## CsCl-type AlFe
r2SCAN+D3 results
unit cell volume (2 atoms): 24.68 Å³
volume per atom: 12.34 Å³

## InPtNb [No. 189]
DFT-r2SCAN results
volume of the conventional unit cell (Z = 3): 160.6 Å³

## Ti₇B₁₀C₂ [No. 187]
DFT-PBE results
volume of the conventional unit cell: 169.3 Å³
number of formula units Z: 1

## Al₃MoHf₂ [No. 194]
DFT-r2SCAN results
volume of the unit cell: 210.0 Å³
number of formula units Z: 2

## TiCa₂O₄ [No. 139]
r2SCAN+rVV10 results
unit cell volume (14 atoms): 171.9 Å³

## Al₅In₂P₃Sb₄ [No. 160]
DFT-PBEsol results
unit cell volume (hexagonal axes, 42 atoms): 1123 Å³

## In₄NAs₃ [No. 25]
DFT-PBEsol results
conventional cell volume: 195.2 Å³
number of atoms in the cell: 8

## InSc₅N₆ [No. 10]
PET-MAD-S 1.6 (machine-learned potential) results
volume of the unit cell: 138.1 Å³
number of atoms in the cell: 12